Crystal  Symmetry  System  Theory  Remark  Result
tetragonal CrCo2Ir  P4/mmm, tetragonal  -  r²SCAN with spin–orbit coupling  -  orbital moment of Cr for c-axis magnetisation 0.026 μ_B; orbital moment of Co for c-axis magnetisation 0.083 μ_B; m_L(Cr) with spins along the a direction 0.004 μ_B; m_L(Co) with spins along the a direction 0.081 μ_B
monoclinic MgFe2Cr3O8  Cm, monoclinic  -  r²SCAN+U  -  C44 57.1 GPa; C55 66.1 GPa; C66 73.1 GPa; C15 -15.7 GPa; C25 21.2 GPa; C35 3.9 GPa
4H-SiC  P6_3mc, hexagonal  N_i-O_i complex  HSE06 hybrid DFT  N_i–O_i can rearrange into a lower defect; the host may rearrange around N_i–O_i(+1)  trap level E_t − E_v (+2/+1) 0.41 eV; trap depth E_c − E_t (+2/+1) 2.73 eV; trap level E_t − E_v (+1/-1) 1.61 eV; trap depth E_c − E_t (+1/-1) 1.53 eV
tetragonal RbInTe2  I4/mcm, tetragonal  p-type carriers  r²SCAN with spin–orbit coupling  -  S (900 K, doping 1e+18 cm⁻³) 680 μV/K; S (900 K, doping 1e+19 cm⁻³) 489 μV/K; S (900 K, doping 1e+20 cm⁻³) 296 μV/K; S (900 K, doping 1e+21 cm⁻³) 118 μV/K